{"formula": "a-Ge23Se42Te35", "xc": "r2SCAN+rVV10", "remark": "a learned potential made the glass", "harmonic heat capacity (100 K) [J/(g K)]": 0.193, "harmonic heat capacity (150 K) [J/(g K)]": 0.224, "harmonic heat capacity (200 K) [J/(g K)]": 0.239, "harmonic heat capacity (250 K) [J/(g K)]": 0.247, "harmonic heat capacity (300 K) [J/(g K)]": 0.252, "harmonic heat capacity (400 K) [J/(g K)]": 0.257}
{"formula": "a-Si0.73Al0.27O1.356N0.339", "xc": "r2SCAN+rVV10", "remark": "a learned potential made the glass", "harmonic heat capacity (100 K) [J/(g K)]": 0.231, "harmonic heat capacity (150 K) [J/(g K)]": 0.388, "harmonic heat capacity (200 K) [J/(g K)]": 0.524, "harmonic heat capacity (250 K) [J/(g K)]": 0.640, "harmonic heat capacity (300 K) [J/(g K)]": 0.736, "harmonic heat capacity (400 K) [J/(g K)]": 0.881}
{"formula": "amorphous In38Zn34Hf28 oxide", "xc": "r2SCAN+rVV10", "remark": "a learned potential made the glass", "harmonic heat capacity (500 K) [J/(g K)]": 0.403, "harmonic heat capacity (600 K) [J/(g K)]": 0.414}
{"formula": "amorphous Si94Zn6 oxide", "xc": "r2SCAN+rVV10", "remark": "a learned potential made the glass; the cells have voids", "harmonic heat capacity (500 K) [J/(g K)]": 0.937, "harmonic heat capacity (600 K) [J/(g K)]": 1.00}
{"formula": "amorphous 52.4GeO2–19Nb2O5–28.6SiO2 (mol%)", "xc": "r2SCAN+rVV10", "remark": "a learned potential made the glass; the cells have voids", "harmonic heat capacity (100 K) [J/(g K)]": 0.219, "harmonic heat capacity (150 K) [J/(g K)]": 0.323, "harmonic heat capacity (200 K) [J/(g K)]": 0.406, "harmonic heat capacity (250 K) [J/(g K)]": 0.472, "harmonic heat capacity (300 K) [J/(g K)]": 0.524, "harmonic heat capacity (400 K) [J/(g K)]": 0.599}
{"formula": "amorphous 37.9In2O3–33.1ZnO–29ZrO2 (mol%)", "xc": "r2SCAN+rVV10", "remark": "a learned potential made the glass", "harmonic heat capacity (100 K) [J/(g K)]": 0.184, "harmonic heat capacity (150 K) [J/(g K)]": 0.266, "harmonic heat capacity (200 K) [J/(g K)]": 0.328, "harmonic heat capacity (250 K) [J/(g K)]": 0.372, "harmonic heat capacity (300 K) [J/(g K)]": 0.404, "harmonic heat capacity (400 K) [J/(g K)]": 0.443}
{"formula": "a-N53Si42O5 (density 2.909 g/cm³)", "xc": "r2SCAN+rVV10", "remark": "a learned potential made the glass", "harmonic heat capacity (500 K) [J/(g K)]": 0.972, "harmonic heat capacity (600 K) [J/(g K)]": 1.04}
{"formula": "amorphous 73.4HfO2–12.7Nb2O5–7.6Y2O3–6.3La2O3 (mol%)", "xc": "r2SCAN+rVV10", "remark": "a learned potential made the glass", "harmonic heat capacity (500 K) [J/(g K)]": 0.374, "harmonic heat capacity (600 K) [J/(g K)]": 0.386}
{"formula": "a-Ge29Ga28Te26Se17", "xc": "r2SCAN+rVV10", "remark": "a learned potential made the glass", "harmonic heat capacity (500 K) [J/(g K)]": 0.281, "harmonic heat capacity (600 K) [J/(g K)]": 0.283}
{"formula": "amorphous Zn67Sn33 oxide", "xc": "r2SCAN+rVV10", "remark": "a learned potential made the glass", "harmonic heat capacity (100 K) [J/(g K)]": 0.199, "harmonic heat capacity (150 K) [J/(g K)]": 0.288, "harmonic heat capacity (200 K) [J/(g K)]": 0.355, "harmonic heat capacity (250 K) [J/(g K)]": 0.404, "harmonic heat capacity (300 K) [J/(g K)]": 0.439, "harmonic heat capacity (400 K) [J/(g K)]": 0.482}
{"formula": "amorphous In51Zn49 oxide", "xc": "r2SCAN+rVV10", "remark": "a learned potential made the glass", "harmonic heat capacity (100 K) [J/(g K)]": 0.193, "harmonic heat capacity (150 K) [J/(g K)]": 0.275, "harmonic heat capacity (200 K) [J/(g K)]": 0.336, "harmonic heat capacity (250 K) [J/(g K)]": 0.379, "harmonic heat capacity (300 K) [J/(g K)]": 0.409, "harmonic heat capacity (400 K) [J/(g K)]": 0.446}
{"formula": "amorphous 68.4ZnO–18.7WO3–9.3MgO–3.6Ga2O3 (mol%)", "xc": "r2SCAN+rVV10", "remark": "a learned potential made the glass", "harmonic heat capacity (500 K) [J/(g K)]": 0.508, "harmonic heat capacity (600 K) [J/(g K)]": 0.524}
{"formula": "Co70P17C7B6 metallic glass", "xc": "r2SCAN meta-GGA", "remark": "a learned potential made the glass", "harmonic heat capacity (100 K) [J/(g K)]": 0.229, "harmonic heat capacity (150 K) [J/(g K)]": 0.326, "harmonic heat capacity (200 K) [J/(g K)]": 0.386, "harmonic heat capacity (250 K) [J/(g K)]": 0.424, "harmonic heat capacity (300 K) [J/(g K)]": 0.448, "harmonic heat capacity (400 K) [J/(g K)]": 0.476}
{"formula": "amorphous Fe70B18P7Ta5", "xc": "r2SCAN meta-GGA", "remark": "a learned potential made the glass", "harmonic heat capacity (100 K) [J/(g K)]": 0.208, "harmonic heat capacity (150 K) [J/(g K)]": 0.298, "harmonic heat capacity (200 K) [J/(g K)]": 0.353, "harmonic heat capacity (250 K) [J/(g K)]": 0.388, "harmonic heat capacity (300 K) [J/(g K)]": 0.410, "harmonic heat capacity (400 K) [J/(g K)]": 0.436}
{"formula": "amorphous Sb27Si19Se54", "xc": "r2SCAN+rVV10", "remark": "a learned potential made the glass", "harmonic heat capacity (500 K) [J/(g K)]": 0.299, "harmonic heat capacity (600 K) [J/(g K)]": 0.302}
{"formula": "amorphous 82SiO2–6La2O3–8.7MgO–3.3K2O (mol%)", "xc": "r2SCAN+rVV10", "remark": "a learned potential made the glass", "harmonic heat capacity (500 K) [J/(g K)]": 0.809, "harmonic heat capacity (600 K) [J/(g K)]": 0.856}
{"formula": "amorphous Ga75Fe18.8Co6.2", "xc": "r2SCAN meta-GGA", "remark": "a learned potential made the glass", "harmonic heat capacity (500 K) [J/(g K)]": 0.367, "harmonic heat capacity (600 K) [J/(g K)]": 0.370}
{"formula": "a-In14Ga8Te73Se5", "xc": "r2SCAN+rVV10", "remark": "a learned potential made the glass", "harmonic heat capacity (100 K) [J/(g K)]": 0.173, "harmonic heat capacity (150 K) [J/(g K)]": 0.191, "harmonic heat capacity (200 K) [J/(g K)]": 0.199, "harmonic heat capacity (250 K) [J/(g K)]": 0.203, "harmonic heat capacity (300 K) [J/(g K)]": 0.205, "harmonic heat capacity (400 K) [J/(g K)]": 0.207}
{"formula": "amorphous 36Al2O3–24Y2O3–40SiO2 (mol%)", "xc": "r2SCAN+rVV10", "remark": "a learned potential made the glass", "harmonic heat capacity (500 K) [J/(g K)]": 0.765, "harmonic heat capacity (600 K) [J/(g K)]": 0.803}
{"formula": "a-Ge23Ga17Se60", "xc": "r2SCAN+rVV10", "remark": "a learned potential made the glass", "harmonic heat capacity (500 K) [J/(g K)]": 0.322, "harmonic heat capacity (600 K) [J/(g K)]": 0.324}
{"formula": "amorphous Ge15S40Te29Se16", "xc": "r2SCAN+rVV10", "remark": "a learned potential made the glass", "harmonic heat capacity (100 K) [J/(g K)]": 0.218, "harmonic heat capacity (150 K) [J/(g K)]": 0.263, "harmonic heat capacity (200 K) [J/(g K)]": 0.289, "harmonic heat capacity (250 K) [J/(g K)]": 0.305, "harmonic heat capacity (300 K) [J/(g K)]": 0.314, "harmonic heat capacity (400 K) [J/(g K)]": 0.325}
{"formula": "a-Ge35Sn15Te35Se15", "xc": "r2SCAN+rVV10", "remark": "a learned potential made the glass", "harmonic heat capacity (500 K) [J/(g K)]": 0.247, "harmonic heat capacity (600 K) [J/(g K)]": 0.248}
{"formula": "amorphous Si50Mg27Al23 oxide", "xc": "r2SCAN+rVV10", "remark": "a learned potential made the glass", "harmonic heat capacity (100 K) [J/(g K)]": 0.265, "harmonic heat capacity (150 K) [J/(g K)]": 0.434, "harmonic heat capacity (200 K) [J/(g K)]": 0.575, "harmonic heat capacity (250 K) [J/(g K)]": 0.690, "harmonic heat capacity (300 K) [J/(g K)]": 0.783, "harmonic heat capacity (400 K) [J/(g K)]": 0.919}
{"formula": "a-C48H27B25 (density 2.007 g/cm³)", "xc": "r2SCAN+rVV10", "remark": "a learned potential made the glass", "harmonic heat capacity (100 K) [J/(g K)]": 0.198, "harmonic heat capacity (150 K) [J/(g K)]": 0.395, "harmonic heat capacity (200 K) [J/(g K)]": 0.608, "harmonic heat capacity (250 K) [J/(g K)]": 0.823, "harmonic heat capacity (300 K) [J/(g K)]": 1.03, "harmonic heat capacity (400 K) [J/(g K)]": 1.39}